DFT results

Calculations on YRuIr [Imma] (+1.5% biaxial strain in the (001) plane) with DFT (PBEsol) yield a density of states within about 0.2 eV of the Fermi level of 0.979 states/eV per atom, an energy relative to the unstrained cell of 5.354 meV/atom and a mean in-plane stress, positive in tension of 3.303 GPa.
With DFT (PBEsol), we obtain for AlB2-type NbB2 a density of states within about 0.2 eV of the Fermi level of 0.341 states/eV per atom, a mean Fermi velocity of 8.240 10⁵ m/s, a shear modulus (Hill average) of 222.1 GPa, a Young's modulus (Hill average) of 535.4 GPa, an elastic constant C11 of 626.2 GPa and an elastic constant C12 of 117.4 GPa. In the lab, it shows a Young's modulus of 630 GPa.
With DFT (r2SCAN), we obtain for the SrNi2Ge2(101) surface [I4/mmm] (3.8 Å thick film) (remark: doubtful) a density of states within about 0.2 eV of the Fermi level of 0.357 states/eV per atom.
With MS-B86bl, we obtain for Ru2NiAl3 [P4/mmm] (+1.6% uniaxial strain parallel to [001]) a density of states within about 0.2 eV of the Fermi level of 0.530 states/eV per atom, an energy relative to the unstrained cell of 2.135 meV/atom and a uniaxial stress, positive in tension of 3.908 GPa.
With DFT (PBEsol), we obtain for La2ZnO2 [I4/mmm] a density of states within about 0.2 eV of the Fermi level of 0.581 states/eV per atom, a shear modulus (Hill average) of 22.06 GPa, a Young's modulus (Hill average) of 58.60 GPa, an elastic constant C11 of 112.7 GPa, an elastic constant C12 of 38.96 GPa and an elastic constant C13 of 35.99 GPa.
Calculations on the SrAu2AgAl2(11-20) surface [P-3m1] (8.8 Å thick film) with DFT (PBEsol) yield a density of states within about 0.2 eV of the Fermi level of 0.494 states/eV per atom.
Calculations on cubic TaC (-3.6% equibiaxial strain in (111)) with HSE12 yield a density of states within about 0.2 eV of the Fermi level of 0.230 states/eV per atom, a mean Fermi velocity of 12.67 10⁵ m/s, an energy relative to the unstrained cell of 67.11 meV/atom and a mean in-plane stress, positive in tension of -28.54 GPa.
Calculations on TiVW2 [F-43m] with hybrid DFT (HSE06) yield a density of states within about 0.2 eV of the Fermi level of 1.022 states/eV per atom and a mean Fermi velocity of 5.581 10⁵ m/s.
With DFT (r2SCAN), we obtain for Mn3Co5Pt2 [P3m1] (remark: doubtful) a density of states within about 0.2 eV of the Fermi level of 0.704 states/eV per atom and a largest spin moment on one atom of 3.527 μB.
Calculations on Hf5C4O [R-3m] (using the Ti5C4O cell parameters) with SOGGA yield a density of states within about 0.2 eV of the Fermi level of 0.237 states/eV per atom.
With r2SCAN-L, we obtain for Zr3Ag [Pm-3n] a density of states within about 0.2 eV of the Fermi level of 1.316 states/eV per atom.
Calculations on V2GaB [P6_3/mmc] (using the V2GaC cell parameters) with hybrid DFT (HSE06) yield a density of states within about 0.2 eV of the Fermi level of 0.233 states/eV per atom.